* NaPtGa₂Al₄ in P4/mmm, No. 123: phonons alone in r²SCAN, at 300 K electron λ_mfp (300 K, r2SCAN) 12.9 nm
* Hf₃BeB₅ in P-62m, No. 189: phonons alone in r²SCAN, at 300 K electron λ_mfp (300 K, r2SCAN) 19.1 nm
* Ca₃Pd₇Si₄ in C2/m, No. 12: phonons alone in r²SCAN, at 300 K electron λ_mfp (300 K, r2SCAN) 5.2 nm
* YRuB₂ in Pnma, No. 62: phonons alone in r²SCAN, at 300 K electron λ_mfp (300 K, r2SCAN) 1.2 nm